DFT results

Q: What does DFT-r2SCAN give for B1 Co1 Fe2 (Pnma, No. 62)?
A: The net moment is 1.57 μB per atom.

Q: What does r2SCAN+rVV10 shifted to the HSE06 gap give for H4 N1 O3 V1 (Pbcm, No. 57)?
A: The onset of direct absorption at 1 per μm is 4.81 eV, the computed onset above band gap is 0.11 eV, the onset of direct absorption at 10 per μm is 4.93 eV, the direct absorption at 589 nm is 0.00 per μm and the efficiency of an ideal solar cell 0.5 μm thick by direct absorption is 0.0 %.

Q: What does DFT-r2SCAN give for Ba1 Cu1 S3 V1 (Cmcm, No. 63)?
A: The field gradient Vzz (Ba) is 5.85 ×10²¹ V/m², the field gradient's asymmetry (Ba) is 0.40, the quadrupole coupling size (Ba) is 33.4 MHz, the highest NQR line (Ba) is 17.1 MHz, the field gradient Vzz (Cu) is 1.79 ×10²¹ V/m² and the field gradient's asymmetry (Cu) is 0.15.

Q: What does r2SCAN+rVV10 give for Rb3PS4 (rubidium tetrathiophosphate) (Pnma, No. 62)?
A: The mean Bader charge (Rb) is 0.82 e, the mean Bader charge (P) is 1.59 e and the mean Bader charge (S) is -1.01 e.

Q: What does r2SCAN+rVV10 give for rhombohedral RbSmS2(10-14) on top of orthorhombic BaZnOS(010)?
A: The work of separation is 0.52 J/m², the shortest distance across is 2.90 Å and the interface dipole is -0.77 eV.

Q: What does G0W0+BSE give for Be1 Cl3 Rb1 (Cmc2_1, No. 36)?
A: The refractive index at 589 nm with excitons is 1.657.

Q: What does MACE-MPA-0 (machine-learned potential) give for Pb2Ta2O7 (lead pyrotantalate) (C2/m, No. 12) (remark: doubtful: it relaxed to a cell whose proportions differ from the given one's by over 8%; without LO-TO splitting)?
A: The top optical phonon is 807 cm⁻¹.

Task: estimate the DFT-r2SCAN result for Ir1 Ru4 Sc5 (P4/mmm, No. 123).
Answer: shear modulus 64.8 GPa, Young's modulus 171 GPa, Poisson ratio 0.32, density 8.36 g/cm³, hydrostatic bulk modulus 157 GPa and universal anisotropy index 0.34

Q: What does DFT-r2SCAN give for BaAuSeF (Cmme)?
A: The energy above hull is 0.0 meV/atom, the cohesive energy is 4.46 eV/atom, the density is 7.59 g/cm³ and the formation energy with spin-orbit coupling is -2.236 eV/atom.

Task: estimate the DFT-r2SCAN result for Nb2Fe3Pt (P63/mmc).
Answer: energy of formation -0.20 eV per atom

Q: What does r2SCAN+rVV10 give for Ba5 Sb4 (Cmce, No. 64)?
A: The electrons per atom (filled shells, Ba 5p) is 6.0, the band centre from the valence band top (filled shells, Ba 5p) is -13.73 eV, the electrons per atom (filled shells, Sb 5s) is 1.8, the band centre from the valence band top (filled shells, Sb 5s) is -8.28 eV, the electrons per atom (filled shells, Sb 5p) is 4.7 and the band centre from the valence band top (filled shells, Sb 5p) is -1.46 eV.

Task: estimate the r2SCAN+rVV10 result for Nb1 S1 Se1 (P6_3mc, No. 186).
Answer: nearest neighbours (Nb–S) 2.48 Å and nearest neighbours (Nb–Se) 2.61 Å

Q: What does B3PW91 give for K1 Na2 Sb1 (Fm-3m, No. 225)?
A: The computed smallest direct gap is 1.943 eV.
Experiment gives it a band gap of 1.0 eV (cubic, p-type photocathode).

Q: What does r2SCAN+rVV10 give for Sr5As4 (Cmce)?
A: The energy of formation is -1.36 eV per atom.

Task: estimate the DFT-PBEsol result for Al1 V3 (Cmcm, No. 63).
Answer: density of states within about 0.2 eV of the Fermi level 0.756 states/eV per atom and energy relative to the P63/mmc structure -96.17 meV/atom

Q: What does MACE-MPA-0 (machine-learned potential) give for C1 Ge1 Hf2 (R3m, No. 160)?
A: The energy of formation is -0.81 eV per atom.